With r²SCAN+rVV10, we obtain for AsCuY (space group P6$_3$/mmc, hexagonal) a cell volume V of 112.4 Å³ and a number of atoms in the cell of 6.
Calculations on Al$_2$N$_2$TaTi$_3$ (space group P3m1, trigonal) with PBEsol yield a unit cell volume (Z = 1) of 104.6 Å³.
With PET-OMAD-S (machine-learned potential), we obtain for CuSb$_3$Ta$_2$ (space group P$\bar{4}$m2, tetragonal) a cell volume V (6 atoms) of 115.4 Å³ and a volume per atom of 19.23 Å³.
With r²SCAN+D3(BJ)-ATM+SOC, we obtain for In$_3$PdZn$_4$ (space group P4/mmm, tetragonal) a unit cell volume (8 atoms) of 145.7 Å³ and a volume per atom of 18.21 Å³.